First-principles data

AM05 predicts that In2GeS (Pmn21) (remark: doubtful: it includes the strain energy of another functional's geometry) has a total energy with respect to the I4̄2d-ordered phase of 36.09 meV/atom.